{"compound": "GaB4As5", "space_group": "C2", "system": "interstitial H", "method": "r2SCAN+rVV10, against HSE06's band edges", "deepest defect transition level, from the nearer of the VBM and CBM [eV]": 0.53, "position of the defect's donor level below E_CBM [eV]": 1.23, "acceptor level above the VBM [eV]": 0.53, "E_f(H_i⁺, EF = E_VBM) [eV]": 1.88}